DFT results

Cr2AgAu9 (P4/mmm) | r2SCAN with spin–orbit coupling | dimensionless magnetic hardness (κ): 0.94 | theoretical (BH)_max: 53 kJ/m³ | total spin magnetisation (μ₀M_spin): 0.52 T
Rh2Pt9Au (P4/mmm) | r2SCAN with spin–orbit coupling | dimensionless magnetic hardness (κ): 3.15 | theoretical (BH)_max: 27 kJ/m³ | total spin magnetisation (μ₀M_spin): 0.37 T